Q: What does DFT-LDA give for tin cadmium titanium telluride (SnCdTiTe4) [R3m]?
A: The net moment per formula unit is 0.36 μB.